When rhombohedral SnP2Se3S3 (space group R3) is calculated with r²SCAN+rVV10 shifted to the HSE06 gap, the n_⊥c (λ = 589 nm) is 3.16 and the refractive index at 589 nm for light polarized along c is 2.82.

When monoclinic LiVO2Cl2 (space group P2_1) is calculated with r²SCAN shifted to the HSE06 gap, the principal index of refraction at λ = 589 nm with vibration direction 34° from c is 2.03, the principal refractive index at 589 nm (11° from a) is 2.40 and the refractive index for 589 nm light polarised parallel to the b-axis is 2.67.